Computed values

DFT (r2SCAN) run on Co2ZnGa2 in P4/mbm finished: unscreened plasma energy of the conduction electrons = 3.74 eV, minimum Drude plasma frequency over polarization directions = 3.51 eV, energy of the lowest plasmon mode = 15.36 eV, αs (opaque sample) = 50 %, visible light transmission (VLT) through a 10 nm film = 22 %, width of the hyperbolic frequency range = 0.00 eV
DFT (r2SCAN) run on La2Au3Ga5 in #72 finished: D(EF) with spin-orbit interaction = 0.40 per eV per atom
DFT (r2SCAN) run on Ca2TaN3 in #36 finished: main component Vzz of the EFG tensor at Ca = -1.50 ×10²¹ V/m², asymmetry parameter of the electric field gradient at Ca = 0.44, absolute value of eQV_zz/h at the calcium nucleus = 1.48 MHz, max. NQR freq. (Ca) = 0.310 MHz, main component Vzz of the EFG tensor at Ta = 24.1 ×10²¹ V/m², asymmetry parameter of the electric field gradient at Ta = 0.02
r2SCAN+rVV10 run on C5H6AgN3O2 in #43 finished: in-plane electron effective mass = 3.0 m₀, m*_DOS (electrons) = 5.3 m₀, 300 K effective density of conduction-band states NC = 3e+20 cm⁻³, energy difference between the first and second conduction bands = 0.00 eV, effective mass of holes = 8.0 m₀, intralayer hole effective mass = 5.6 m₀
PET-OMat-S (machine-learned potential) run on NiCo2TiO6 in #146 finished: bulk modulus B0 = 186 GPa
r2SCAN+DMFT at 600 K with a fixed double counting, paramagnetic run on Mo3Mn3B4 in #38 finished: paramagnetic DMFT band gap = 0.0 eV, max. local √⟨m_z²⟩ (DMFT) = 2.33 Bohr magnetons, largest long-lived local moment of the paramagnet along a single axis from dynamical mean-field theory = 1.45 Bohr magnetons
r2SCAN+rVV10 run on Ba2MgBi2 in #72 finished: me*[001] = 0.28 m₀, electron effective mass along b = 0.42 m₀, electron effective mass along [100] = 1.4 m₀
r2SCAN+rVV10 run on Y6FeBr10 in #2 finished: net magnetization = 0.1 μB per atom
DFT (r2SCAN) run on SnSiF6 in Fm-3m (remark: has imaginary modes) finished: lowest phonon frequency ω_min (imaginary shown as negative) = -70 cm^-1, max. phonon frequency = 804 cm^-1, highest zone-center longitudinal optical phonon frequency = 803 cm^-1
r2SCAN+rVV10 run on La3As2P in #71 finished: elastic constant C44 = 33.8 GPa, elastic constant C55 = 71.9 GPa, elastic constant C66 = 33.9 GPa
DFT (r2SCAN) run on Li3NbO4 in #121 finished: density = 3.260 g/cm3, nearest-neighbor distance averaged over all atoms = 1.900 Å, a = 4.509 Å, c = 8.907 Å, Li-site bond length averaged over the 4 nearest neighbours = 1.976 Å
HSE06+BSE run on TeP2O6Cl2 in #147 finished: binding energy of the lowest Q = 0 exciton = 1.156 eV, excitation energy of the lowest-lying bright excitonic state = 3.927 eV, n(589 nm) with excitonic effects = 1.921